Mg2Au8Sb (space group C2/m) was studied in DFT-r2SCAN, where its closest Mg–Au contact distance equals 2.79 Å and its closest Au–Sb contact distance equals 2.91 Å.